{"formula": "CrAg₆SiO₈", "sg": "I4₁/amd", "xc": "r2SCAN + spin-orbit coupling", "remark": "The undoped crystal's own electrons and holes change the coefficient by 10 μV/K or more up to 10²⁰ per cm³ at 300 K, up to 10²⁰ at 600 K and up to 10²¹ at 900 K, and the second set's often at heavier doping and lower temperature too. Those values, of which some even have their sign reversed, hang on the gap, and on giving electrons and holes the same relaxation time. r2SCAN can close a real gap. HSE06 gives these bands a gap of 0.68 eV", "undoped conductivity over relaxation time (a, 300 K) [×10¹⁸ per Ω m s]": 3.1, "undoped conductivity over relaxation time (a, 600 K) [×10¹⁸ per Ω m s]": 5.5, "undoped conductivity over relaxation time (a, 900 K) [×10¹⁸ per Ω m s]": 8.0, "undoped conductivity over relaxation time (c, 300 K) [×10¹⁸ per Ω m s]": 4.1, "undoped conductivity over relaxation time (c, 600 K) [×10¹⁸ per Ω m s]": 7.0, "undoped conductivity over relaxation time (c, 900 K) [×10¹⁸ per Ω m s]": 10}
{"formula": "Bi₂Ba₂O₂Te₃", "sg": "C2/m", "xc": "r2SCAN+rVV10", "shear modulus [GPa]": 21.4, "Young's modulus [GPa]": 53.6, "Poisson ratio": 0.26, "density [g/cm³]": 6.82, "hydrostatic bulk modulus [GPa]": 35.7, "universal anisotropy index": 0.44}
{"formula": "MgV4O8", "sg": "C2", "xc": "r2SCAN+U and HSE06", "strongest infrared line [cm-1]": 440, "strongest infrared line's intensity [km/mol]": 2333, "total infrared intensity [km/mol]": 11474, "highest polar longitudinal frequency [cm-1]": 755}
{"formula": "ZnInPS", "sg": "R3m", "xc": "r2SCAN with HSE06 band edges", "p type limit above valence band [eV]": 0.26, "n type limit below conduction band [eV]": 0.21}
{"formula": "PdNb₁₄Ta", "sg": "Cmmm", "xc": "r2SCAN meta-GGA", "plasma frequency [eV]": 5.49, "rms Fermi velocity [×10⁵ m/s]": 4.45, "resistivity times mean free path [×10⁻¹⁶ Ω m²]": 7.76, "lowest plasma frequency [eV]": 4.85, "highest plasma frequency [eV]": 6.49, "resistivity times mean free path along best axis [×10⁻¹⁶ Ω m²]": 5.66}
{"formula": "Cr3Ga on AlGaAs2(001)", "xc": "r2SCAN meta-GGA", "interface energy [J/m²]": 1.80}
{"formula": "La₂Sc₂CBi₂", "sg": "I4/mmm", "xc": "r2SCAN+rVV10", "reflectance (450 nm) [%]": 40, "reflectance (550 nm) [%]": 37, "reflectance (633 nm) [%]": 34, "reflectance (650 nm) [%]": 34}
{"formula": "Nb₆Ti₂Zr", "sg": "C2/m", "xc": "r2SCAN meta-GGA", "density [g/cm³]": 7.49}
{"formula": "Cu₂CdSnS₄(001) [I4̄2m] on a MgIn₂S₄(100) [Fd3̄m] substrate", "xc": "r2SCAN+rVV10", "work of separation [J/m²]": 0.417, "shortest distance across [Å]": 2.19, "interface dipole [eV]": -0.0202}
{"formula": "Sc₂MgTe₄", "sg": "R3̄m", "xc": "rVV10", "lowest optical phonon at the zone centre (negative if imaginary) [cm⁻¹]": 35.52}
{"formula": "Pt₃Sc₃Si₂", "sg": "Cmcm", "xc": "r2SCAN meta-GGA", "energy of formation [eV/atom]": -1.21}
{"formula": "Ba₄O₃F", "sg": "Pm3̄m", "xc": "DFT-LDA", "remark": "without LO-TO splitting", "top optical phonon [cm-1]": 253}